Computed values

crystal	symmetry	theory	result
Ti4NbW3Cu4	I4mm	DFT (PBEsol)	unit cell volume (Z = 2) 347.7 Å³; volume per atom 14.49 Å³
CrPbS2	P4/nmm	DFT-LDA	unit cell volume 161.1 Å³; number of formula units Z 2
In3PO4	P6_3	r2SCAN meta-GGA	unit-cell volume (Z = 2) 290.2 Å³
Na11LiP4O16	P-42_1c	r2SCAN meta-GGA	unit cell volume 763.5 Å³; number of formula units Z 2